We ran r2SCAN on BiMg₁₄Sb [P6̄m2] and found that its Mg–Mg nearest-neighbor distance is 3.12 angstrom, its nearest-neighbour bond length d(Mg–Bi) is 3.19 angstrom and its nearest-neighbour bond length d(Mg–Sb) is 3.19 angstrom.